First-principles data

When Pa2RbCs2O7 [I4/mmm] is calculated with r²SCAN, the width of hyperbolic range is 0.05 eV and the mean interband ε2 from 800 to 2500 nm is 3.1.
When BaCu [P63/mmc] is calculated with r2SCAN+rVV10, the width of hyperbolic range is 0.00 eV and the mean interband ε2 from 800 to 2500 nm is 27.